crystal & space group & functional & result \\
\hline
Fr2KYI6 & Fm-3m & DFT-LDA & unit cell volume 1833 Å³; number of formula units Z 4 \\
Ba2CuO2Se & P4/mmm & r2SCAN meta-GGA & unit cell volume (Z = 1) 120.7 Å³ \\
PdInSb & P4/nmm & AM05 & unit cell volume 133.6 Å³; number of formula units Z 2; volume per atom 22.27 Å³ \\
β-tungsten oxide (W10O29) & - & r²SCAN+D4 & unit cell volume (Z = 2) 1072 Å³ \\
LiAgGa2S4 & I-42m & DFT-LDA & unit cell volume 315.5 Å³; number of atoms in the cell 16 \\
Sc3HfTe4 & P-3m1 & r2SCAN meta-GGA & unit cell volume (8 atoms) 200.0 Å³ \\
PdPtSn4 & P4/mmm & HISS+SOC & unit cell volume 132.9 Å³; number of formula units Z 1; volume per atom 22.16 Å³ \\
Ge3SSeTe & Cm & HSE06 hybrid DFT & unit cell volume 289.4 Å³; number of atoms in the cell 12 \\